Calculated properties

Crystal, Functional, γ_int [J m-2]
RhPb2 deposited on AlGaSb2(001), r2SCAN, 0.43
europium deposited on Ga2AsP(001), r2SCAN, -2.71
TaNi2 deposited on 3C-SiC(100), r2SCAN, 1.17
dinickel silicide deposited on gallium arsenide (100), r2SCAN, 1.56